* TlFeHfS3 in Cmcm, No. 63: r²SCAN states at Fermi level with spin-orbit coupling 0.23 per eV per atom
* Ag6Te2Se in C2/m, No. 12: r²SCAN states at Fermi level with spin-orbit coupling 0.004 per eV per atom
* EuAuAs in P6_3/mmc, No. 194: r²SCAN states at Fermi level with spin-orbit coupling 0.26 per eV per atom
* Hf4NbN5 in I4/m, No. 87: r²SCAN states at Fermi level with spin-orbit coupling 0.22 per eV per atom, cohesive energy with spin-orbit coupling 7.19 eV/atom
* HfRhPtCu in Pmmm, No. 47: r²SCAN states at Fermi level with spin-orbit coupling 0.15 per eV per atom, cohesive energy with spin-orbit coupling 5.92 eV/atom
* Fr4Ag3F10 in I4/mmm: r²SCAN states at Fermi level with spin-orbit coupling 0.22 per eV per atom
* Mg2Ni3Ir in R-3m, No. 166: r²SCAN states at Fermi level with spin-orbit coupling 0.75 per eV per atom, cohesive energy with spin-orbit coupling 4.15 eV/atom
* Th2RuCl2 in R-3m, No. 166: r²SCAN+rVV10 states at Fermi level with spin-orbit coupling 0.21 per eV per atom
* Pt5Ga3 in Pbam: r²SCAN states at Fermi level with spin-orbit coupling 0.30 per eV per atom
* Ca7Sn2GeN2 in Cmmm: r²SCAN states at Fermi level with spin-orbit coupling 0.08 per eV per atom
* MgTaN2 in P4/mmm, No. 123: r²SCAN states at Fermi level with spin-orbit coupling 0.17 per eV per atom, cohesive energy with spin-orbit coupling 5.96 eV/atom
* Ca2ZnSb in Amm2, No. 38: r²SCAN+rVV10 states at Fermi level with spin-orbit coupling 0.24 per eV per atom